Computed values

Y5Ru4Pd in P4/mmm
functional: r²SCAN
elastic constant (C11): 206 GPa
elastic constant (C12): 68.1 GPa
elastic constant (C13): 70.9 GPa
elastic constant (C33): 197 GPa
elastic constant (C44): 37.6 GPa
elastic constant (C66): 38.6 GPa

orthorhombic Ti3Ir2CuGaAl2 in Amm2
functional: r²SCAN
elastic constant (C44): 92.4 GPa
elastic constant (C55): 102 GPa
elastic constant (C66): 104 GPa